YZnSn2 (space group P4/nmm, tetragonal) was studied in r2SCAN, where its volume of the conventional unit cell equals 186.0 Å³ and its number of atoms in the cell equals 8.
Within r2SCAN, TiFeRuRh (space group F-43m) is found to have a volume of the unit cell of 222.4 Å³ and a number of atoms in the cell of 16.
Co5Mo3 (space group P4/mmm) was studied in r2SCAN (remark: not the ground state), where its volume of the unit cell equals 100.7 Å³ and its number of formula units Z equals 1.
Nb4Pb3 (space group I4/mmm, tetragonal) was studied in PET-OMat-S (machine-learned potential), where its unit-cell volume (Z = 2) equals 311.8 Å³.
Within r2SCAN, HgPt2S3 (space group P-3m1, trigonal) is found to have a unit cell volume (12 atoms) of 232.8 Å³.
Within r2SCAN+U, Tm2Mn2O7 (space group Fd-3m, cubic) is found to have a unit cell volume of 944.2 Å³ and a number of formula units Z of 8.
CaSc4O6 (space group Cmcm, orthorhombic) was studied in r2SCAN+rVV10, where its unit cell volume equals 506.0 Å³ and its number of atoms in the cell equals 44.
Ta5Mn (space group P4/mmm, tetragonal) was studied in r2SCAN, where its unit-cell volume (6 atoms) equals 100.6 Å³.
HfCr5Ga2 (space group P-4m2, tetragonal) was studied in HSE06, where its unit cell volume (8 atoms) equals 105.6 Å³ and its volume per atom equals 13.19 Å³.
NiS2O7 (space group P-1, triclinic) was studied in PET-OMat-S (machine-learned potential), where its unit-cell volume (20 atoms) equals 274.9 Å³.
Zr5PdSn3 (space group P63/mcm, hexagonal) was studied in r2SCAN, where its volume of the unit cell (Z = 2) equals 387.2 Å³ and its volume per atom equals 21.51 Å³.
PbTaF6 (space group R-3, rhombohedral) was studied in HSE06, where its cell volume (hexagonal axes, Z = 3) equals 484.5 Å³.
Cs2SnI6 (space group Fm-3m) was studied in WC, where its cell volume V equals 1543 Å³ and its number of atoms in the cell equals 36.
Within r2SCAN, BaSrYNbO6 (space group P-1, triclinic) is found to have a unit-cell volume (20 atoms) of 292.4 Å³ and a volume per atom of 14.62 Å³.
BaLaNiSbO6 (space group Cm, monoclinic) was studied in PBEsol, where its volume of the conventional unit cell (20 atoms) equals 257.0 Å³.
TlCrS2 (space group R3m) was studied in r2SCAN, where its unit cell volume (hexagonal axes, Z = 3) equals 241.4 Å³ and its volume per atom equals 20.12 Å³.
Within PBEsol, KV2Br3Cl3 (space group Cm, monoclinic) is found to have a cell volume (Z = 2) of 499.3 Å³.
LiPd2Be (space group Fm-3m) was studied in r2SCAN, where its unit-cell volume (Z = 4) equals 186.9 Å³ and its volume per atom equals 11.68 Å³.
Within PET-OMat-S (machine-learned potential), NbW2Mo (space group Pmmm, orthorhombic) is found to have a unit cell volume of 66.09 Å³ and a number of formula units Z of 1.
Within SevenNet-l3i5 (machine-learned potential), Zr4TaC5 (space group I4/mmm, tetragonal) is found to have a cell volume V of 255.4 Å³ and a number of formula units Z of 2.
Within LDA, CuAu-ordered InGaP2 (space group P-4m2) is found to have a cell volume V of 88.94 Å³ and a number of atoms in the cell of 4.
Within r2SCAN, LiNbO3-type ZnGeO3 (space group R3c) is found to have a unit-cell volume (hexagonal axes, Z = 6) of 284.4 Å³.
RhCu2Al3 (space group P4/mmm) was studied in PBEsol, where its unit cell volume equals 78.03 Å³ and its number of formula units Z equals 1.
Mg3Sn3O6N2 (space group R-3m, rhombohedral) was studied in HSE06, where its unit cell volume (hexagonal axes) equals 507.4 Å³ and its number of atoms in the cell equals 42.
Within r2SCAN, Na2Li2BaTe3 (space group P4mm, tetragonal) is found to have a cell volume V of 237.8 Å³ and a number of atoms in the cell of 8.
LiYGa (space group P-62m, hexagonal) was studied in PBE, where its volume of the conventional unit cell equals 193.2 Å³ and its number of atoms in the cell equals 9.
BeZn3S4 (space group I-42m) was studied in PET-OMat-S (machine-learned potential), where its unit cell volume (16 atoms) equals 297.7 Å³.
Hf2PdSi2 (space group Immm, orthorhombic) was studied in SevenNet-l3i5 (machine-learned potential), where its unit cell volume (Z = 2) equals 167.4 Å³.
α-nitrogen (N) was studied in SCAN+rVV10, where its volume of the conventional unit cell (8 atoms) equals 151.7 Å³ and its volume per atom equals 18.97 Å³.
Within AM05, Eu (space group Im-3m, cubic) is found to have a volume of the unit cell of 77.70 Å³, a number of atoms in the cell of 2 and a volume per atom of 38.85 Å³.
Within r2SCAN, Au4Ag3 (space group Immm, orthorhombic) is found to have a volume of the conventional unit cell of 243.6 Å³ and a number of formula units Z of 2.
Sc2TiZnN (space group P4/mmm, tetragonal) was studied in HSE06, where its unit cell volume equals 78.40 Å³ and its number of atoms in the cell equals 5.